At the DFT-r2SCAN level, Y₂Fe (C2/m) shows a ρλ figure of merit along the worst transport axis of 52.0 ×10⁻¹⁶ Ω m².
At the DFT-r2SCAN level, SrY₂Al₈C₈ (001) (P2/m) shows a surface energy per unit area of 0.6 J/m^2.